crystal, symmetry, system, method, remark, surface energy per unit area [J/m^2]
Ca2Pt4Zn3, Cmce, (132) surface, r2SCAN meta-GGA, -, 1.3
Ni-Ga-Al compound NiGaAl, "F-43m, cubic", "(1 1 1) slab, treated as non-magnetic", DFT (PBEsol), -, 1.4
Sr3Ga2O6 (strontium gallium oxide), "P21/c, monoclinic", (0 0 1) slab, r2SCAN meta-GGA, -, 0.6
(1 0 1)-oriented NbS3-HP surface, -, "S-terminated, with a half-occupied layer of S and NbS beneath", r2SCAN+rVV10, -, 0.4
(1 0 0)-oriented NbCu3Po4 surface, "P-43m, cubic", -, r2SCAN+rVV10, may be polar, 0.6
CsNdCuTe3 (cesium neodymium copper telluride), "Cmcm, orthorhombic", (1 5 2) slab, r2SCAN+rVV10, -, 0.4
Au2Ga2Sb (gold gallium antimonide), "P63/mmc, hexagonal", (10-12) slab, r2SCAN meta-GGA, -, 0.6
(1 0 0)-oriented CaPtGeSi2 surface, "I4mm, tetragonal", 10.7 Å slab, DFT-LDA, doubtful: it includes the strain energy of another functional's geometry, 1.1